Within r²SCAN, Rb$_{3}$NaOs$_{2}$O$_{8}$ (space group P$\bar{3}$m1) is found to have a nearest neighbours (Os–O) of 1.77 Å, a nearest neighbours (Na–O) of 2.41 Å and a nearest neighbours (Rb–O) of 2.72 Å.
Ag2ZnSiS4 (space group Pmn21) was studied in r²SCAN, where its band centre from the valence band top (filled shells, S 3p) equals -3.36 eV.
Within r2SCAN with HSE06 band edges, Mo$_{2}$B on a GaN(000$\bar{1}$) substrate (remark: this method failed its lab check) is found to have an electron barrier of 0.55 eV and a hole barrier of 2.60 eV.
Rb$_{2}$CeAcSe$_{4}$ (space group P2/m) was studied in r2SCAN+rVV10, where its calculated band gap equals 1.08 eV.